Computed values

## tetragonal La₂AgGa₇ (space group P4̄m2)
r2SCAN results
energy above the convex hull: 0.0 meV/atom
cohesive energy Ec: 3.63 eV/atom
DOS at EF: 0.18 per eV per atom
bare Sommerfeld coefficient: 4.1 mJ/(mol K²)
density: 7.11 g cm⁻³

## Y3Mg2Ir2PtZn (space group Amm2)
r2SCAN results
energy above the convex hull: 4 meV/atom
cohesive energy Ec: 4.95 eV/atom
DOS at EF: 0.60 per eV per atom
bare Sommerfeld coefficient: 12.78 mJ/(mol K²)
density: 8.81 g cm⁻³
formation energy per atom including spin-orbit coupling: -0.802 eV/atom

## Sr7CaMn2Fe6O24 (space group Amm2)
r2SCAN+U results
energy above the convex hull: 19 meV/atom
DOS at EF: 0.12 per eV per atom
bare Sommerfeld coefficient: 11.2 mJ/(mol K²)
density: 5.46 g cm⁻³

## monoclinic La₆CS₅ (space group C2/m)
r2SCAN results
energy above the convex hull: 0.0 meV/atom
cohesive energy Ec: 5.92 eV/atom
DOS at EF: 0.42 per eV per atom
bare Sommerfeld coefficient: 11.8 mJ/(mol K²)
density: 5.58 g cm⁻³

## monoclinic Ta₂W₅Mo₅ (space group C2/m)
r2SCAN results
energy above the convex hull: 27 meV/atom
cohesive energy Ec: 7.07 eV/atom
DOS at EF: 0.42 per eV per atom
bare Sommerfeld coefficient: 12.0 mJ/(mol K²)
density: 15.16 g cm⁻³
formation energy per atom including spin-orbit coupling: -0.070 eV/atom

## tetragonal Li₄PdHgSn₂ (space group P4̄m2)
r2SCAN results
energy above the convex hull: 0.0 meV/atom
cohesive energy Ec: 2.67 eV/atom
DOS at EF: 0.25 per eV per atom
bare Sommerfeld coefficient: 4.72 mJ/(mol K²)
density: 6.82 g cm⁻³
formation energy per atom including spin-orbit coupling: -0.509 eV/atom

## tetragonal CaRhGa (space group P4/nmm)
r2SCAN results
energy above the convex hull: 0.0 meV/atom
cohesive energy Ec: 4.22 eV/atom
DOS at EF: 0.25 per eV per atom
bare Sommerfeld coefficient: 1.74 mJ/(mol K²)
density: 5.60 g cm⁻³

## orthorhombic CrCoIr₂ (space group Pmmn)
r2SCAN results
energy above the convex hull: 51 meV/atom
cohesive energy Ec: 5.75 eV/atom
DOS at EF: 0.55 per eV per atom
bare Sommerfeld coefficient: 5.20 mJ/(mol K²)
density: 15.8 g cm⁻³
formation energy per atom including spin-orbit coupling: -0.137 eV/atom

## orthorhombic Sc₄Sb₃As (space group Cmmm)
r2SCAN results
energy above the convex hull: 25 meV/atom
cohesive energy Ec: 4.54 eV/atom
DOS at EF: 0.14 per eV per atom
bare Sommerfeld coefficient: 2.72 mJ/(mol K²)
density: 5.32 g cm⁻³
formation energy per atom including spin-orbit coupling: -1.215 eV/atom

## hexagonal HfNbCS (space group P6̄m2)
r2SCAN results
energy above the convex hull: 6 meV/atom
cohesive energy Ec: 7.06 eV/atom
DOS at EF: 0.33 per eV per atom
bare Sommerfeld coefficient: 3.08 mJ/(mol K²)
density: 9.18 g cm⁻³
formation energy per atom including spin-orbit coupling: -1.216 eV/atom

## orthorhombic NaSiP (space group Cmcm)
r2SCAN results
energy above the convex hull: 43 meV/atom
cohesive energy Ec: 3.44 eV/atom
DOS at EF: 0.05 per eV per atom
bare Sommerfeld coefficient: 0.36 mJ/(mol K²)
density: 2.27 g cm⁻³

## hexagonal HfPdIn (space group P6̄2c)
r2SCAN results
energy above the convex hull: 0.0 meV/atom
cohesive energy Ec: 4.90 eV/atom
DOS at EF: 0.36 per eV per atom
bare Sommerfeld coefficient: 2.55 mJ/(mol K²)
density: 11.63 g cm⁻³
formation energy per atom including spin-orbit coupling: -0.610 eV/atom